formula & space group & system & theory & remark & result & measured \\
\hline
Au3Ag4Sn2 & C2/m & - & DFT-PBEsol & - & density of states within about 0.4 eV of the Fermi energy 0.308 states/eV per atom & - \\
Th3P4-type La$_{3}$Te$_{4}$ & - & neutral vacant Te site, 28-atom cell & DFT-PBEsol & - & density of states within about 0.4 eV of the Fermi energy 0.757 states/eV per atom & - \\
Rh$_{3}$Ca$_{2}$P & R-3m & - & DFT-PBEsol & - & density of states within about 0.4 eV of the Fermi energy 0.505 states/eV per atom & - \\
Cu$_{4}$PdNiSi$_{2}$ & Cmmm & - & DFT-PBEsol & - & density of states within about 0.4 eV of the Fermi energy 0.345 states/eV per atom; ΔH$_{mix}$ relative to NiCu$_{2}$Si (I4/mmm) and PdCu$_{2}$Si (I4/mmm) 15.29 meV per atom & - \\
InPd$_{4}$Y$_{2}$Ge$_{3}$ & C222 & - & HISS & - & density of states within about 0.4 eV of the Fermi energy 0.432 states/eV per atom & - \\
Al$_{2}$ZrZn$_{3}$Ir$_{6}$ & Immm & +1.5% biaxial strain in the (100) plane & optB88-vdW & - & density of states within about 0.4 eV of the Fermi energy 0.248 states/eV per atom & - \\
V$_{3}$Te$_{2}$Se$_{2}$ & C2/m & spins alternating (010) planes & DFT-r2SCAN & - & density of states within about 0.4 eV of the Fermi energy 0.530 states/eV per atom; maximum site-projected spin moment 2.165 μ_B; ΔE with respect to the FM-initialized state 30.78 meV per V atom & - \\
Ni2B & Pnma & - & DFT-HSE06 & - & density of states within about 0.4 eV of the Fermi energy 0.376 states/eV per atom & - \\
ordered Ba$_{0.5}$Sr$_{0.5}$AuSi & P-6m2 & 4 + 4 superlattice & DFT-r2SCAN & - & density of states within about 0.4 eV of the Fermi energy 0.556 states/eV per atom & - \\
Fe$_{3}$YBa$_{2}$O$_{8}$ & P4/mmm & - & DFT-r2SCAN & not the ground state & density of states within about 0.4 eV of the Fermi energy 0.181 states/eV per atom; spin polarisation in the vicinity of the Fermi level -57.99 %; maximum site-projected spin moment 3.843 μ_B & ordered moment = 3.8 μB (for Fe, 10 K, neutron diffraction) \\
Pt$_{3}$Hf$_{2}$Mg$_{2}$ & R-3m & Hf-site Zr, 1 in 8 & r²SCAN+D3(BJ)-ATM & - & density of states within about 0.4 eV of the Fermi energy 0.420 states/eV per atom & - \\
PbInZn$_{4}$Hf$_{6}$ & I4/mmm & - & DFT-HSE06 & - & density of states within about 0.4 eV of the Fermi energy 0.555 states/eV per atom & - \\